First-principles data

Calculations on Pt(001) on HfO2(110) (polar orthorhombic hafnia structure) with r2SCAN+rVV10 (remark: this method failed a lab check: a work of adhesion's change between two substrates) yield a W_sep of 1.77 J/m^2, a Wad (capped at 2γ_metal) of 1.77 J/m^2 and a wetting angle θ of 107 deg. Calculations on a hexagonal Cr2AlC (0001)/cubic BAs (110) junction with r2SCAN+rVV10 (remark: this method failed a lab check: work of separation) yield a W_sep of 3.48 J/m^2. Calculations on a bct In (101)/hexagonal TlInS2 (0001) junction with r2SCAN+rVV10 (remark: this method failed a lab check: work of separation) yield a W_sep of 0.30 J/m^2. With r2SCAN+rVV10, we obtain for a cubic TiN (100)/cubic K2PdCl6 (100) junction (remark: this method failed a lab check: work of separation) a W_sep of 0.538 J/m^2. With r2SCAN+rVV10, we obtain for a chalcopyrite AgAlTe2 (110)/SiC (110) (F-43m) junction a W_sep of 1.27 J/m^2, a closest atomic contact across the interface of 1.99 angstrom and an interface dipole potential of -0.367 eV. With r2SCAN+rVV10, we obtain for Pnnm CuSe2(010) on I4/mmm Hf3Te2(001) a W_sep of 0.39 J/m^2, a closest atomic contact across the interface of 3.58 angstrom and a contact potential difference Φ(CuSe2) − Φ(Hf3Te2) of 1.07 eV. Calculations on a cubic CoGa (110)/monoclinic Y2S3 (10-1) junction with r2SCAN+rVV10 (remark: this method failed a lab check: work of separation) yield a W_sep of 0.73 J/m^2. Calculations on Fm-3m ThGe(100) on I4/m Nb5Te4(110), fit 2 with r2SCAN+rVV10 yield a W_sep of 1.02 J/m^2, a closest atomic contact across the interface of 2.90 angstrom and a contact potential difference Φ(ThGe) − Φ(Nb5Te4) of -0.0666 eV. Calculations on a bct In (001)/cubic ZrB12 (100) junction with r2SCAN+rVV10 yield a W_sep of 2.09 J/m^2, a closest atomic contact across the interface of 2.36 angstrom and a contact potential difference Φ(In) − Φ(ZrB12) of -0.846 eV. Calculations on a cubic PbS (100)/tetragonal TeO2 (101) junction with r2SCAN+rVV10 yield a W_sep of 0.46 J/m^2, a closest atomic contact across the interface of 2.52 angstrom and an interface dipole potential of 0.05 eV. Calculations on the NbC (110) (rock salt type)/Ba (110) interface with r2SCAN+rVV10 yield a W_sep of 2.43 J/m^2, a Wad (capped at 2γ_metal) of 0.798 J/m^2, a wetting angle θ of 0 deg and an equilibrium interfacial distance d0 of 2.23 angstrom. Calculations on a cubic PbTiO3 (110)/cubic GaN (110) junction with r2SCAN+rVV10 yield a W_sep of 1.59 J/m^2, a closest atomic contact across the interface of 1.82 angstrom and an interface dipole potential of -1.25 eV. Calculations on Co(0001) on ZrO2(001) (baddeleyite structure) with r2SCAN+rVV10 (remark: this method failed a lab check: a work of adhesion's change between two substrates) yield a W_sep of 1.58 J/m^2, a Wad (capped at 2γ_metal) of 1.58 J/m^2 and a wetting angle θ of 112 deg. In the lab, Co on ZrO2 shows a work of adhesion of 1.26 J/m² (liquid metal, in Ar + H2, sessile drop contact angle). With r2SCAN+rVV10, we obtain for a β-Li3Sb (110)/tetragonal CuGaS2 (101) junction a W_sep of 0.986 J/m^2, a closest atomic contact across the interface of 2.26 angstrom and an interface dipole potential of -0.786 eV. Calculations on a cubic AlP (110)/cubic CdTe (110) junction with r2SCAN+rVV10 yield a W_sep of 0.56 J/m^2, a closest atomic contact across the interface of 2.48 angstrom and an interface dipole potential of 0.58 eV. Calculations on a hexagonal SrCuAs (10-10)/cubic FeSi (100) junction with r2SCAN+rVV10 yield a W_sep of 1.64 J/m^2, a closest atomic contact across the interface of 2.27 angstrom and an interface dipole potential of -0.98 eV.